Simulation summary

Cl2Cr in Pnnm was studied in DFT (r2SCAN), where its unit cell volume (6 atoms) equals 139.1 Å³.
Cd3HgS2Se2 in R3m was studied in DFT (r2SCAN), where its unit cell volume (hexagonal axes) equals 523.8 Å³ and its number of atoms in the cell equals 24.
Within PET-MAD-S 1.6 (machine-learned potential), AsF6Rb in R-3 is found to have a unit cell volume (hexagonal axes, 24 atoms) of 360.3 Å³.
tetragonal O4SrW was studied in revPBE, where its unit cell volume (24 atoms) equals 380.4 Å³.
Within DFT (r2SCAN), Ba2Sc2Au2TeSe5 in Pm is found to have a cell volume (12 atoms) of 325.4 Å³.
MgInNpBr6 in P-31c was studied in r2SCAN+U, where its unit-cell volume equals 647.3 Å³ and its number of atoms in the cell equals 18.
Ca2Eu2In2N in I41/amd was studied in DFT (r2SCAN), where its cell volume V (Z = 4) equals 725.2 Å³.
Within DFT (r2SCAN), Cu2CdSnS4 in Fmm2 is found to have a unit cell volume of 678.7 Å³ and a number of atoms in the cell of 32.
LuZrN2 in P4/mmm was studied in DFT (r2SCAN), where its unit-cell volume equals 50.37 Å³ and its number of atoms in the cell equals 4.
Within DFT-PBE, PbTiO3 in Pm-3m is found to have a unit cell volume of 62.40 Å³ and a number of atoms in the cell of 5.
Mn2CoSi3 in P3 was studied in DFT (r2SCAN), where its volume of the conventional unit cell (24 atoms) equals 272.6 Å³ and its volume per atom equals 11.36 Å³.
LaNbO4 in Cmc21 was studied in DFT (r2SCAN), where its unit cell volume equals 328.3 Å³, its number of atoms in the cell equals 24 and its volume per atom equals 13.68 Å³.
Within hybrid DFT (HSE06), Bi2O7Pt2 pyrochlore is found to have a cell volume (Z = 8) of 1116 Å³.
Within DFT-PBE, InAlN2 in I-42d is found to have a volume of the unit cell (16 atoms) of 208.5 Å³ and a volume per atom of 13.03 Å³.
B2Hf2In in Cmmm was studied in DFT (r2SCAN), where its unit cell volume equals 148.5 Å³ and its number of formula units Z equals 2.
zinc-blende Si0.5Ge0.5 was studied in DFT (r2SCAN), where its conventional cell volume equals 170.5 Å³ and its number of atoms in the cell equals 8.
Be2GaN5Si2 in P21 was studied in DFT (r2SCAN), where its cell volume V equals 357.2 Å³, its number of atoms in the cell equals 40 and its volume per atom equals 8.930 Å³.
Within r2SCAN+rVV10, Ba2K3S6U in C2/m is found to have a unit cell volume (24 atoms) of 717.6 Å³ and a volume per atom of 29.90 Å³.
CsSnICl2 in Pmc21 was studied in r2SCAN+rVV10, where its conventional cell volume equals 382.0 Å³ and its number of formula units Z equals 2.
Al2OSr6 in Fm-3m was studied in r2SCAN+rVV10, where its volume of the unit cell equals 1174 Å³, its number of formula units Z equals 4 and its volume per atom equals 32.62 Å³.
Within DFT (LDA), Ag2BRh4Sc2 in I4/mmm is found to have a cell volume of 256.0 Å³ and a number of formula units Z of 2.
AuSc2 in Pnma was studied in DFT (r2SCAN), where its unit-cell volume (12 atoms) equals 255.1 Å³.
C4Hf3Nb in Pmmm was studied in DFT-PBEsol, where its unit cell volume equals 94.93 Å³ and its number of formula units Z equals 1.
PdAuSn2 in P-3m1 was studied in CHGNet 0.3.0 (machine-learned potential), where its unit cell volume equals 88.51 Å³ and its number of formula units Z equals 1.
Co2ScSn in Pm-3m was studied in DFT-PBEsol, where its unit cell volume (Z = 4) equals 233.9 Å³.
PdTa2 in P4/nmm was studied in DFT-PBEsol, where its unit cell volume (6 atoms) equals 99.55 Å³ and its volume per atom equals 16.59 Å³.
Zn2Cd2SSeTe2 in Pm was studied in PET-OMat-S (machine-learned potential), where its cell volume V equals 459.3 Å³, its number of formula units Z equals 2 and its volume per atom equals 28.71 Å³.
Hf2PSiTe2 in P-4m2 was studied in rVV10, where its cell volume equals 138.4 Å³, its number of formula units Z equals 1 and its volume per atom equals 23.07 Å³.
CRe2 in P63/mmc was studied in r2SCAN+D3, where its unit-cell volume (6 atoms) equals 68.52 Å³ and its volume per atom equals 11.42 Å³.
AlGa3N2P2 in P3m1 was studied in DFT (r2SCAN), where its unit-cell volume equals 122.8 Å³ and its number of formula units Z equals 1.
BiTe2 in C2/m was studied in PET-OMat-S (machine-learned potential), where its cell volume equals 428.7 Å³ and its number of atoms in the cell equals 12.
AlLiNbP3 in Ama2 was studied in PET-MAD-S 1.6 (machine-learned potential) (remark: doubtful: it relaxed to a cell whose proportions differ from the given one's by over 8%), where its volume of the unit cell (24 atoms) equals 480.1 Å³.